Ga2AlB2N5 [Cm, #8] | B3LYP | unit cell volume 179.6 Å³ | number of formula units Z 2 | volume per atom 8.979 Å³
TiMnCo4Pb2 [P4/nmm] | DFT-PBEsol | unit cell volume 222.4 Å³ | number of formula units Z 2 | volume per atom 13.90 Å³